Simulation summary

crystal	space group	theory	colour CIELAB (L*)	colour CIELAB (a*)	colour CIELAB (b*)	colour CIELAB (C*)
monoclinic Ba<sub>2</sub>AgZn<sub>6</sub>Al	C2/m	r²SCAN	83	4	5	6
cubic Y<sub>2</sub>IrZn	Fm-3m	r²SCAN	63	5	-8	9
orthorhombic Sc<sub>2</sub>Ir	Pnma	r²SCAN	73	3	0.00	3
tetragonal MgTi<sub>3</sub>Pd<sub>12</sub>	P4/mmm	r²SCAN	84	5	3	6
trigonal HfAgB	P-3m1	r²SCAN	80	3	14	14
tetragonal Nb<sub>4</sub>WGe<sub>3</sub>	I4/mcm	r²SCAN	79	1	3	3
tetragonal Ba<sub>2</sub>CoPdN	P4/mmm	r²SCAN	73	2	0.00	2
tetragonal Sc<sub>2</sub>MgRh<sub>5</sub>B<sub>2</sub>	P4/mbm	r²SCAN	77	-1	6	6
cubic Li<sub>2</sub>PtGa	F-43m	r²SCAN	90	-1	13	13
tetragonal SrPt<sub>2</sub>Al<sub>9</sub>	I4<sub>1</sub>/amd	r²SCAN	84	2	0.00	2
monoclinic CaSc<sub>2</sub>Zr<sub>3</sub>N<sub>6</sub>	C2/m	r²SCAN	33	23	-29	38
tetragonal ZrNb<sub>2</sub>Al<sub>4</sub>	I4/mmm	r²SCAN	77	-2	-1	2